DFT results

[r²SCAN] IrSbS (Pca2_1): ratio of bulk to shear moduli (K/G) = 1.57, longitudinal sound velocity vL = 5.26 km/s, shear wave velocity = 3.09 km/s, average sound velocity = 3.42 km/s, TD = 384 K, minimal lattice thermal conductivity (k_min) = 0.90 W/m·K
[r2SCAN+rVV10] C7H7NO3S (P-1): mean Bader effective charge QB of C = -0.02 e, mean Bader effective charge QB of H = 0.11 e, mean Bader effective charge QB of O = -0.78 e, mean Bader effective charge QB of N = 0.36 e, mean Bader effective charge QB of S = 1.36 e
[r2SCAN+rVV10] a-Si–C–N–H (16 at.% Si, 63 at.% C, 7 at.% N and 14 at.% H, 2.438 g/cc) (remark: a learned potential made the glass): Cahill minimum lattice thermal conductivity at 300 K = 1.7 W/m·K, glass-limit thermal conductivity from Cahill's formula for T ≫ ΘD = 2.9 W/m·K, vL = 10.6 km/s, transverse sound speed cT = 6.06 km/s
[Eliashberg theory (on r2SCAN's linear response, with PBEsol's spin-orbit correction)] Hf4BN3 (Pm-3m): r2SCAN electronic specific heat coefficient γ, including any spin-orbit correction = 7.90 mJ/(mol K²), Tc (anisotropic Eliashberg, r2SCAN, any SOC correction included) = 4.5 K, λ = 0.60, superconducting critical temperature Tc (isotropic Migdal–Eliashberg, r2SCAN, with any spin–orbit coupling correction) = 3.9 K, superconducting gap variation across the Fermi surface (r2SCAN, SOC-corrected where applicable) = 61 %, r2SCAN London penetration depth λL in the clean limit, including any SOC correction = 44 nm
[HSE06] GaBi3O6 (Cmc2_1): computed min. direct gap = 3.79 eV
[r2SCAN+rVV10] RhCuF5 (C2/c): energy per unit area required to peel a layer from the bulk = 14.7 meV/Å^2, exfoliation energy = 41 meV atom⁻¹, monolayer E_vac − E_VBM = 7.85 eV, monolayer electron affinity = 6.99 eV
[revM11] ZnPtNbLi (F-43m): computed minimum direct energy gap = 5.592 eV
[r2SCAN+rVV10] spinel magnesium indium selenide: ratio of bulk to shear moduli (K/G) = 2.88, longitudinal sound velocity vL = 4.13 km/s, shear wave velocity = 2.01 km/s, average sound velocity = 2.26 km/s, TD = 228 K, minimal lattice thermal conductivity (k_min) = 0.52 W/m·K
[r²SCAN] GexSi1−xO2 (x = 0.929) (P4_2/mnm), disordered solid solution: average volume per atom = 9.2 Å³ per atom
[r²SCAN] Pd5Zn2 (C2/c): density of states at the Fermi energy = 0.38 per eV per atom
[HSE06] HfZrO4 (Pc), Y on Hf's site next to Y on Zr's site, an ordered alloy (remark: the host may rearrange around Y_Hf–Y_Zr(+2); shallow levels aren't counted): highest stable q = 2 e
[r²SCAN] P (phosphorus) (Imma): dNN(P–P) = 2.25 angstrom
[r2SCAN+rVV10] amorphous Hf69Al18Ti13 oxide (remark: a learned potential made the glass): Cahill minimum lattice thermal conductivity at 300 K = 0.99 W/m·K, glass-limit thermal conductivity from Cahill's formula for T ≫ ΘD = 1.1 W/m·K, vL = 5.10 km/s, transverse sound speed cT = 2.68 km/s
[r²SCAN] Au4Ag2La3 (C2/m): interband imaginary permittivity ε″ at 0.5 eV = 64, interband imaginary permittivity ε″ at 0.75 eV = 44, interband imaginary permittivity ε″ at 1 eV = 36, interband imaginary permittivity ε″ at 1.25 eV = 32, interband imaginary permittivity ε″ at 1.5 eV = 21, interband imaginary permittivity ε″ at 2 eV = 7.6
[r2SCAN with spin–orbit coupling] Ba3Ga2O6 (I4/mmm), electrons: 900 K Seebeck coefficient when doped to 1e+18 carriers per cubic centimeter = -546 μV K⁻¹, 900 K Seebeck coefficient when doped to 1e+19 carriers per cubic centimeter = -349 μV K⁻¹, 900 K Seebeck coefficient when doped to 1e+20 carriers per cubic centimeter = -164 μV K⁻¹
[r2SCAN+D4] Cs2SeI4 (I4/mmm), +1.5% biaxial strain in the (001) plane: minimum optical phonon frequency ω_min at the Γ point (imaginary modes negative) = 14.92 cm^-1, average high-frequency dielectric constant = 3.590, long-wavelength refractive index n∞ averaged over polarisation directions = 1.895
[r²SCAN] GaZn2 (Pnma): density of states at the Fermi energy = 0.23 per eV per atom
[r2SCAN+rVV10] PaPO4F2 (Pmmn): E_hull = 0.0 meV atom⁻¹, cohesive energy Ec = 6.21 eV atom⁻¹, crystallographic density Dx = 4.38 g/cc, spin-orbit-corrected formation energy per atom = -3.281 eV atom⁻¹
[r2SCAN+rVV10] InP (100) covered by Sr2TiO4 (001): separation work = 0.879 J/m², closest atomic contact across the interface = 2.14 angstrom, dipole potential step across the interface = -2.87 eV
[HSE06] zincblende silicon carbide, complex of substitutional oxygen on the carbon site and substitutional oxygen on the carbon site: total magnetisation (charge state +4) = 0 μB, total magnetisation (charge state +2) = 0 μB
[r²SCAN] GeNb2O6 (R3m), at 300 K: cubic anharmonic force as a percentage of the harmonic force at classical thermal displacements = 15, four-phonon share of heat-carrying phonon scattering in per cent = 11, off-diagonal contribution to lattice thermal conductivity in percent = 32
[r2SCAN+U] Fe5Mn3Ca5Sr3O24 (P1): shear modulus G = 85.6 GPa, Young's modulus E = 220 GPa, Poisson ratio = 0.28, crystallographic density Dx = 4.92 g/cc, incompressibility K = 170 GPa, elastic anisotropy (universal index) = 0.18
[HSE06 with spin–orbit coupling] Ta3LuO9 (P2_1/m), holes: 900 K Seebeck coefficient when doped to 1e+18 carriers per cubic centimeter = 840 μV K⁻¹, 900 K Seebeck coefficient when doped to 1e+19 carriers per cubic centimeter = 641 μV K⁻¹, 900 K Seebeck coefficient when doped to 1e+20 carriers per cubic centimeter = 443 μV K⁻¹, 900 K Seebeck coefficient when doped to 1e+21 carriers per cubic centimeter = 245 μV K⁻¹
[r²SCAN] 6R-CaGe2 (R-3m): CIELAB lightness = 75, colour parameter a* = -2, CIELAB yellow-blue coordinate b* = -5, CIE 1976 a,b chroma = 5